Calculated properties

## cubic intermetallic HfMn₄Al (space group F4̄3m)
r2SCAN results
plasma frequency: 1.99 eV
root-mean-square Fermi velocity: 1.89 ×10⁵ m/s
ρ·λ: 26.0 ×10⁻¹⁶ Ω m²